DFT-r2SCAN run on ZrWTeO8 [P2, no. 3] finished: unit cell volume (Z = 1) = 138.3 Å³, volume per atom = 12.57 Å³
DFT-HSE06 run on NiTaP2 [P6_3/mmc, no. 194] finished: volume of the conventional unit cell = 110.4 Å³, number of atoms in the cell = 8